DFT results

| Compound | Symmetry | Method | Spin Hall conductivity in HSE06 [ħ/e S/cm] | Spin Hall conductivity in HSE06 with the spin along its own flow [ħ/e S/cm] |
|---|---|---|---|---|
| trigonal LiCu2Bi8Sb | P3m1, #156 | HSE06, intrinsic part, bands filled at 300 K | 692 | 113 |